Simulation summary

## PtPdAgGa (P4mm)
LDA results
unit cell volume: 58.21 Å³
number of atoms in the cell: 4

## GeSi7 (P-4m2)
GGA-PBEsol results
cell volume: 162.5 Å³
number of formula units Z: 1
volume per atom: 20.31 Å³

## β-LiAsSe2
PET-MAD-S 1.6 (machine-learned potential) results
conventional cell volume: 364.1 Å³
number of formula units Z: 4
volume per atom: 22.76 Å³

## Sc2InN3 (P-3m1)
MACE-MPA-0 (machine-learned potential) results
unit cell volume: 72.02 Å³
number of atoms in the cell: 6

## BaTi2O5 (C2/m)
SevenNet-0 (machine-learned potential) results
unit cell volume: 631.3 Å³
number of formula units Z: 6

## ZrReS4 (P-6m2)
PBE+D3(BJ) results
unit cell volume (Z = 1): 115.5 Å³

## SiPNH6 (P-1)
r2SCAN+D4 results
conventional cell volume (Z = 2): 212.2 Å³

## Ba2SrAl2As4 (C2/m)
GGA-PBEsol results
volume of the unit cell: 491.6 Å³
number of formula units Z: 2

## HfMoSe4 (P-4m2)
GGA-PBE results
cell volume V: 133.4 Å³
number of formula units Z: 1
volume per atom: 22.23 Å³

## Ag2V3TeS6 (Pm)
r²SCAN results
cell volume V (Z = 1): 217.0 Å³

## BaSc4Ga5 (P4/mmm)
PET-OMAD-S (machine-learned potential) results
volume of the unit cell: 202.7 Å³
number of atoms in the cell: 10

## beta-Li3VO4
HSE06 results
unit cell volume (16 atoms): 168.3 Å³
volume per atom: 10.52 Å³

## TiWInC (P63mc)
TM results
unit cell volume (Z = 2): 115.3 Å³

## Pd2O(SO4) (P2/m)
r2SCAN+rVV10 results
unit-cell volume: 793.0 Å³
number of atoms in the cell: 64

## TlPb2 (P6/mmm)
MACE-MPA-0 (machine-learned potential) results
unit-cell volume: 96.40 Å³
number of formula units Z: 1

## Mg2Rh3Zn (Cmmm)
r²SCAN results
unit cell volume: 170.5 Å³
number of atoms in the cell: 12

## Sn9C7 (P3m1)
rev-vdW-DF2 results
unit cell volume: 290.2 Å³
number of atoms in the cell: 16
volume per atom: 18.14 Å³

## Sn4S7Se (R3m)
BLYP results
conventional cell volume (hexagonal axes): 984.9 Å³
number of atoms in the cell: 36

## Ta3C2 (P-3m1)
r²SCAN results
unit-cell volume (Z = 4): 255.2 Å³
volume per atom: 12.76 Å³

## VRuRhZn (F-43m)
r²SCAN results
unit cell volume (16 atoms): 211.8 Å³

## Li2BaMg(PO4)2 (P-3)
r²SCAN results
unit cell volume: 155.1 Å³
number of atoms in the cell: 14

## hexagonal Cs2NaFeF6 (R-3m)
r²SCAN results
cell volume V (hexagonal axes): 1030 Å³
number of formula units Z: 6
volume per atom: 17.17 Å³

## monoclinic Na3YCl6
r²SCAN results
unit cell volume (Z = 2): 500.4 Å³

## Ag2O (Imma)
GGA-PBEsol results
volume of the conventional unit cell: 190.3 Å³
number of formula units Z: 4
volume per atom: 15.86 Å³

## Zn4Se2STe (Pm)
Stillinger-Weber (force field) results
cell volume V: 188.7 Å³
number of formula units Z: 1

## LaAlZrO5 (C2)
r²SCAN results
unit cell volume: 1838 Å³
number of formula units Z: 20
volume per atom: 11.49 Å³

## Ca2Al4SeS7 (Pm)
r²SCAN results
conventional cell volume: 314.5 Å³
number of formula units Z: 1

## Y3Ni3Si (C2/m)
r²SCAN results
unit cell volume: 534.8 Å³
number of formula units Z: 4
volume per atom: 19.10 Å³

## MgY2O4 (I4/mmm)
MACE-MPA-0 (machine-learned potential) results
volume of the unit cell: 172.1 Å³
number of formula units Z: 2
volume per atom: 12.29 Å³

## W5IrC4 (P-6m2)
r²SCAN results
cell volume V: 113.7 Å³
number of atoms in the cell: 10

## K2CaSn2S4 (C2/m)
HSE06 results
cell volume V: 568.3 Å³
number of formula units Z: 2
volume per atom: 31.57 Å³

## Zr6AuAg (Pm-3)
GGA-PBEsol results
unit cell volume: 163.2 Å³
number of atoms in the cell: 8